{"formula": "NiMn2Cr2Se6", "sg": "R3", "xc": "r²SCAN", "M_tot [μB per formula unit]": 4.00}
{"formula": "RhCo", "sg": "R-3m", "xc": "PBEsol", "remark": "another spin order may be lower", "M_tot [μB per formula unit]": 2.34}
{"formula": "Er15Ga2Si14", "sg": "Pmma", "xc": "r²SCAN+rVV10", "remark": "4f moments left out", "M_tot [μB per formula unit]": 0.00}
{"formula": "Sc2BO", "sg": "Cmcm", "xc": "r²SCAN", "M_tot [μB per formula unit]": 0.00}
{"formula": "PbSc2S4", "sg": "Pnma", "xc": "HSE06", "M_tot [μB per formula unit]": 0.00}
{"formula": "ZrVCrIn", "sg": "F-43m", "xc": "r²SCAN+rVV10", "M_tot [μB per formula unit]": 0.00}
{"formula": "Ba2Yb2Bi2O", "sg": "I4/mmm", "xc": "r²SCAN+rVV10", "M_tot [μB per formula unit]": 0.00}
{"formula": "CoInTaSe3", "sg": "P21/m", "xc": "r²SCAN", "M_tot [μB per formula unit]": 1.16}
{"formula": "Sc4MgSi2", "sg": "P31m", "xc": "r²SCAN", "remark": "the magnetic order is undecided", "M_tot [μB per formula unit]": 1.27}
{"formula": "Y2Co2O5", "sg": "P42/m", "xc": "HSE12s", "remark": "another spin order may be lower", "M_tot [μB per formula unit]": 2.00}
{"formula": "TaRh5Bi2", "sg": "I4/mmm", "xc": "r²SCAN", "M_tot [μB per formula unit]": 0.00}
{"formula": "La2CrIr3P4", "sg": "P-4m2", "xc": "PBEsol", "remark": "other calculations of this phase find no net moment", "M_tot [μB per formula unit]": 2.52}
{"formula": "MnRuBr6", "sg": "R3", "xc": "r²SCAN+U+rVV10", "M_tot [μB per formula unit]": 3.00}
{"formula": "TmNiIr", "sg": "Imma", "xc": "r²SCAN", "remark": "4f moments left out", "M_tot [μB per formula unit]": 0.00}
{"formula": "CsAlGe3O8", "sg": "P-3m1", "xc": "r²SCAN+rVV10", "M_tot [μB per formula unit]": 0.00}
{"formula": "RbCuHgF6", "sg": "Cccm", "xc": "r²SCAN", "M_tot [μB per formula unit]": 0.00}
{"formula": "LiLuC", "sg": "P-62m", "xc": "r²SCAN", "M_tot [μB per formula unit]": 0.00}
{"formula": "NiSi3P4", "sg": "Pmn21", "xc": "PBE", "M_tot [μB per formula unit]": 0.00}
{"formula": "KCrVO6", "sg": "P21", "xc": "r²SCAN+U", "M_tot [μB per formula unit]": 0.00}
{"formula": "C2H7FeO8P", "sg": "P21/c", "xc": "r²SCAN+U+rVV10", "M_tot [μB per formula unit]": 0.00}
{"formula": "Sr2ZnO2(SeO4)", "sg": "Pnma", "xc": "r²SCAN", "M_tot [μB per formula unit]": 0.00}
{"formula": "RuNi3Co2", "sg": "P3m1", "xc": "PBEsol", "remark": "doubtful: two programs disagree under PBEsol; another spin order may be lower", "M_tot [μB per formula unit]": 4.26}
{"formula": "Ti3AlB4", "sg": "P-6m2", "xc": "r²SCAN", "M_tot [μB per formula unit]": 0.00}
{"formula": "MnFe2Pd4Ni5", "sg": "Pmm2", "xc": "WC", "remark": "another spin order may be lower", "M_tot [μB per formula unit]": 14.19}
{"formula": "La2MoN2O2", "sg": "P-6m2", "xc": "HSE06+D3(BJ)", "remark": "another spin order may be lower", "M_tot [μB per formula unit]": 1.51}
{"formula": "MnBiBO4", "sg": "Cmce", "xc": "PBE+U", "M_tot [μB per formula unit]": 0.00}
{"formula": "CoAl4", "sg": "R-3m", "xc": "HSE06", "remark": "another spin order may be lower", "M_tot [μB per formula unit]": 1.45}
{"formula": "Li2TiTaAl4", "sg": "P4/mmm", "xc": "r²SCAN", "M_tot [μB per formula unit]": 0.00}
{"formula": "VCrP", "sg": "Ima2", "xc": "r²SCAN", "M_tot [μB per formula unit]": 0.05}
{"formula": "BiP", "sg": "R3m", "xc": "r²SCAN+rVV10", "M_tot [μB per formula unit]": 0.00}
{"formula": "NaVCl6", "sg": "C2/c", "xc": "r²SCAN+rVV10", "M_tot [μB per formula unit]": 0.00}
{"formula": "CdTe2", "sg": "Pa-3", "xc": "r²SCAN+rVV10", "M_tot [μB per formula unit]": 0.00}